Calculated properties

| formula | space group | functional | electronic specific-heat coefficient γ [mJ/(mol K²)] |
|---|---|---|---|
| TiRh3In2 | P4/mmm, No. 123 | PBEsol+DMFT | 6.918 |